DFT results

formula, space group, theory, result
ZrAlTe3, "R3m, no. 160", r2SCAN+D4, total spin moment 0.00 μB per formula unit
Np(HPO3)2, C2/m, r2SCAN+rVV10, magnetic moment 0.00 μB per formula unit